When PbCs2O3 [Cmcm, No. 63] is calculated with r²SCAN+rVV10, the cell volume (24 atoms) is 529.9 Å³. We ran r²SCAN-L on FeLaSi3 [Fmm2, No. 42] and found that its cell volume is 340.1 Å³ and its number of atoms in the cell is 20. When Ti2Pt2GeSn [R3m, No. 160] is calculated with r²SCAN, the cell volume (hexagonal axes, 18 atoms) is 335.8 Å³. When CdK2GeSe4 [I-4, No. 82] is calculated with r²SCAN, the cell volume (16 atoms) is 492.0 Å³. When CsS3 [P-1, No. 2] is calculated with PBEsol, the cell volume is 481.6 Å³, the number of formula units Z is 4 and the volume per atom is 30.10 Å³. When SeO3 [P-42_1c, No. 114] is calculated with rev-vdW-DF2, the cell volume is 488.3 Å³ and the number of formula units Z is 8. We ran WC on TlCuSe2 [I-42d, No. 122] and found that its cell volume (16 atoms) is 416.6 Å³ and its volume per atom is 26.04 Å³. When SnPdRh2 [I4/mmm, No. 139] is calculated with PBEsol, the cell volume (Z = 2) is 121.2 Å³. We ran r²SCAN on SnGaV2 [P-1, No. 2] and found that its cell volume (Z = 8) is 538.2 Å³. We ran r²SCAN+U on VTiO4 [P2/m, No. 10] and found that its cell volume is 135.5 Å³, its number of formula units Z is 2 and its volume per atom is 11.29 Å³. When Cu8Ga [I4/mmm] is calculated with r²SCAN, the cell volume (Z = 2) is 211.6 Å³ and the volume per atom is 11.76 Å³. When HfLi2N2 [P-3m1, No. 164] is calculated with PW91, the cell volume is 51.04 Å³ and the number of atoms in the cell is 5. When Mg9Se8I2 [P-3m1] is calculated with r²SCAN, the cell volume is 432.1 Å³, the number of formula units Z is 1 and the volume per atom is 22.74 Å³. We ran PBEsol on BiIn4Se3 [I4/mmm, No. 139] and found that its cell volume is 413.3 Å³ and its number of formula units Z is 2. When Tc2ReTi [I4/mmm, No. 139] is calculated with r²SCAN, the cell volume (Z = 4) is 233.8 Å³ and the volume per atom is 14.61 Å³. When PtGeTe [P213] is calculated with r²SCAN+rVV10, the cell volume is 247.1 Å³, the number of atoms in the cell is 12 and the volume per atom is 20.59 Å³. When rock-salt SrO [Fm-3m] is calculated with RPBE, the cell volume (8 atoms) is 146.1 Å³. We ran r²SCAN on Ir2Zr3Sc [Pmc2_1, No. 26] and found that its cell volume (12 atoms) is 245.4 Å³. We ran r²SCAN on Zr2VMnGe2 [P-4m2] (remark: doubtful) and found that its cell volume is 102.7 Å³ and its number of atoms in the cell is 6. When ZrMg2O4 [C2/m, No. 12] is calculated with TM, the cell volume is 180.9 Å³ and the number of formula units Z is 2. We ran PBEsol on PbSiGe2 [P-4m2, No. 115] and found that its cell volume (Z = 1) is 103.5 Å³ and its volume per atom is 25.88 Å³. We ran r²SCAN+U on Sm7Mo7O30 [P-1] and found that its cell volume is 545.2 Å³ and its number of atoms in the cell is 44. When GaPdHo [Pnma, No. 62] is calculated with PBEsol, the cell volume (Z = 4) is 224.6 Å³. We ran r²SCAN on NbN [P-62m] and found that its cell volume (Z = 3) is 68.76 Å³. When Fe2GdGe2 [I4/mmm, No. 139] is calculated with PET-OMat-S (machine-learned potential), the cell volume is 164.9 Å³ and the number of atoms in the cell is 10. When Pb2SeTe [R3m, No. 160] is calculated with LDA, the cell volume (hexagonal axes) is 920.4 Å³, the number of formula units Z is 6 and the volume per atom is 38.35 Å³. When Mn6PdFe2 [C2/m, No. 12] is calculated with PET-OMat-S (machine-learned potential) (remark: not the ground state), the cell volume is 213.6 Å³, the number of formula units Z is 2 and the volume per atom is 11.86 Å³. When Al5P3BiSb [R3m, No. 160] is calculated with SOGGA, the cell volume (hexagonal axes, Z = 3) is 714.0 Å³. We ran r²SCAN+D3(BJ) on Pt5Se6Te4 [P3m1] and found that its cell volume is 330.9 Å³ and its number of formula units Z is 1. When Lu6In3PN2 [C2/m] is calculated with PBEsol, the cell volume (Z = 2) is 486.6 Å³. We ran r²SCAN on Lu3GaZr2F20 [C2/c] and found that its cell volume (104 atoms) is 1554 Å³. When red lead (Pb3O4) is calculated with r²SCAN+D4, the cell volume is 527.5 Å³, the number of formula units Z is 4 and the volume per atom is 18.84 Å³.